[r2SCAN+rVV10] rhombohedral double perovskite La2MnNiO6, substitutional Mg impurity at the Ni site, 1/4 substitution: net spin moment of the cell = 18 μB, largest spin moment on one atom = 2.761 μB
[r2SCAN+rVV10] TlCuMnSe2 (space group #119), neutral Mn-on-Cu antisite, periodic cell with 25 atoms (remark: not the ground state): net spin moment of the cell = 29 μB, largest spin moment on one atom = 4.307 μB
[r2SCAN] Li6UO6 (space group R-3m), F substituting for O, 1 in 24: net spin moment of the cell = 1 μB, largest spin moment on one atom = 0.872 μB
[r2SCAN+D3(BJ)] ZnHfN2 (space group #156), substitutional C impurity at the N site (6-fold site), 1/18 substitution (remark: doubtful: the moment doesn't fit the electron count, so bands are partly filled on this k-mesh): net spin moment of the cell = 0.852 μB, largest spin moment on one atom = 0.204 μB
[optB88-vdW] cubic CaSiO3 perovskite (space group Pm-3m), Bi substituting for Si, 1 in 8: net spin moment of the cell = 0.924 μB, largest spin moment on one atom = 0.297 μB
[PBEsol] chalcopyrite CdGeAs2, substitutional vanadium impurity at the Ge site, 1/8 substitution: net spin moment of the cell = 0.990 μB, largest spin moment on one atom = 1.037 μB
[BEEF-vdW] CsMnCl3 (space group R3m), In substituting for Mn (site 2 of 3), 1 in 6 (remark: doubtful: the moment doesn't fit the electron count, so bands are partly filled on this k-mesh): net spin moment of the cell = 5.781 μB, largest spin moment on one atom = 4.479 μB
[PBEsol] wurtz-kesterite Li2ZnSnS4, substitutional Au impurity at the Zn site, 25% Au substitution: net spin moment of the cell = 1 μB, largest spin moment on one atom = 0.249 μB
[LDA] Ta2O5 (space group #65), substitutional Mo impurity at the Ta site, 25% Mo substitution: net spin moment of the cell = 0.920 μB, largest spin moment on one atom = 0.660 μB
[PBEsol] fluorite-type BaF2, neutral interstitial H atom, periodic cell with 24 atoms: net spin moment of the cell = 1 μB, largest spin moment on one atom = 0.810 μB
[vdW-DF2] GeO2 (space group Pnma), Ga substituting for Ge, 1 in 8: net spin moment of the cell = 1 μB, largest spin moment on one atom = 0.272 μB
[r2SCAN] Mg3Sc2SiO8 (space group #8), substitutional Bi impurity at the Mg site (site 1 of 3), 1/6 substitution: net spin moment of the cell = 1 μB, largest spin moment on one atom = 0.146 μB